DFT results

formula; space group; theory; result
rhombohedral In₅SbAlP₇; R3m; PET-MAD-S 1.6 (machine-learned potential); conventional cell volume (hexagonal axes, 42 atoms) 1080 Å³
La2MgTiO6; I4/m; hybrid DFT (HSE06); "volume of the unit cell 239.8 Å³; number of atoms in the cell 20"
SrAg2S2; I41/amd; DFT (PBEsol); "unit-cell volume 458.6 Å³; number of formula units Z 4; volume per atom 22.93 Å³"
Cd3BeTe4; I-42m; HSE06+D3; unit cell volume (16 atoms) 477.9 Å³
cubic Ni₂AuAl; F-43m; DFT (PBEsol); "volume of the unit cell 204.8 Å³; number of formula units Z 4; volume per atom 12.80 Å³"
rhombohedral Ag₂RhI₆; R-3; rVV10; "volume of the conventional unit cell (hexagonal axes, 27 atoms) 873.0 Å³; volume per atom 32.34 Å³"
rhombohedral TaW₂B₆; R-3m; hybrid DFT (HSE06); "unit cell volume (hexagonal axes, 27 atoms) 238.7 Å³; volume per atom 8.842 Å³"
Bi6TeO12; R-3; DFT (r2SCAN); "unit cell volume (hexagonal axes) 892.1 Å³; number of formula units Z 3"
cubic RuPtAgAl; F-43m; DFT (PBEsol); "cell volume 233.5 Å³; number of formula units Z 4; volume per atom 14.60 Å³"
hexagonal PbZnTe₂; P-6m2; rev-vdW-DF2; unit cell volume (8 atoms) 300.8 Å³
hexagonal Am; P6₃/mmc; DFT (r2SCAN); unit-cell volume (4 atoms) 135.0 Å³
rhombohedral SrZnO₂; R-3m; vdW-DF2; "volume of the conventional unit cell (hexagonal axes) 242.2 Å³; number of atoms in the cell 12"